Computed values

[DD-RSH-CAM with spin-orbit coupling] Li6BaCa3P2N8 in P-3m1: calculated energy band gap = 2.82 eV
[HISS] Zn4CdS2Te3 (010) surface in No. 8, film thickness 4.2 Å (remark: doubtful: it includes the strain energy of another functional's geometry): surface energy = 0.25 J/m²
[r²SCAN+rVV10] CuPt2Ti (111) surface in No. 123: work function φ = 4.87 eV
[DFT-r2SCAN] GaAgMg6 in No. 139: interband imaginary permittivity ε″ at 3 eV = 3.6, interband imaginary permittivity ε″ at 5 eV = 1.0
[DFT-r2SCAN] LaIrSn in P-62m: resistivity–mean free path product along the worst axis = 26.2 ×10⁻¹⁶ Ω m²
[r²SCAN+rVV10] beta-SeO2 in No. 26 (remark: without LO-TO splitting): highest Γ-point phonon frequency = 927 1/cm
[DFT-r2SCAN] SnPt6Rh in No. 123: density of states at the Fermi level with spin-orbit coupling = 0.94 per eV per atom
[DFT-HSE06] NbInBa2O6 (110) surface in No. 225, terminated by 2 O, with Ba2InNbO2 beneath, from the bulk band edges: surface ionization energy = 7.00 eV
[DFT-r2SCAN] AuAs in No. 131 (remark: metallic, and in good metals electrons carry most of the heat): bulk modulus divided by modulus of rigidity = 5.95, longitudinal sound velocity = 3.35 km/s, shear wave velocity = 1.24 km/s, average speed of sound = 1.41 km/s, T_Debye = 145 K, minimum lattice thermal conductivity = 0.39 W/m·K
[DFT-r2SCAN] AuCu2Y2Ca in No. 107: lowest zone-center optical phonon frequency (negative if imaginary) = 34.42 1/cm
[DFT-r2SCAN] LaMgCo2Ge2 in P4mm (remark: metallic, and in good metals electrons carry most of the heat): bulk modulus divided by modulus of rigidity = 1.98, longitudinal sound velocity = 4.53 km/s, shear wave velocity = 2.49 km/s, average speed of sound = 2.78 km/s, T_Debye = 312 K, minimum lattice thermal conductivity = 0.76 W/m·K
[DFT-r2SCAN] Ga2TiZr2 in No. 71: maximum spin moment within an atomic sphere = 0.63 Bohr magnetons
[DFT-HSE06] Ca3SbBO3 in No. 194: calculated Eg (direct) = 3.22 eV, calculated Eg (with SOC) = 2.72 eV, calculated smallest same-k valence-to-conduction gap with SOC = 3.06 eV
[DFT-r2SCAN] Al2Pd9Ta in No. 123: electric field gradient Vzz at Ta = -0.54 ×10²¹ V/m², quadrupole asymmetry parameter for tantalum = 0.00, abs(CQ) for Ta = 41.0 MHz, highest Ta NQR frequency = 8.80 MHz, electric field gradient Vzz at Al = 0.09 ×10²¹ V/m², quadrupole asymmetry parameter for aluminum = 0.00
[r²SCAN+U] SnGa2NiO6 in No. 146: n(Ni 3d) per atom summed over filled states = 8.2, normalized first moment of the occupied Ni 3d projected density of states about the VBM = -2.13 eV, n(Ga 4s) per atom summed over filled states = 0.5, normalized first moment of the occupied Ga 4s projected density of states about the VBM = -6.00 eV, n(Ga 4p) per atom summed over filled states = 0.7, normalized first moment of the occupied Ga 4p projected density of states about the VBM = -3.96 eV
[r²SCAN+rVV10 with HSE06 band edges] orthorhombic GeS(100) deposited on TiO2(101) [P42/mnm]: VBO (GeS relative to TiO2) = 2.42 eV, CBO (GeS relative to TiO2) = 0.74 eV